Within rev-vdW-DF2, orthorhombic TaNbN2 in Imm2 is found to have a unit cell volume of 87.43 Å³, a number of formula units Z of 2 and a volume per atom of 10.93 Å³.
Within PET-OMat-S (machine-learned potential), tetragonal Fe2Ir3Zn in P4/mmm is found to have a unit-cell volume (6 atoms) of 78.59 Å³.
Within r2SCAN, trigonal NbVC in P3m1 is found to have a cell volume of 37.50 Å³ and a number of formula units Z of 1.
trigonal LiLuSTe in P3m1 was studied in MACE-MPA-0 (machine-learned potential), where its cell volume equals 104.4 Å³ and its number of formula units Z equals 1.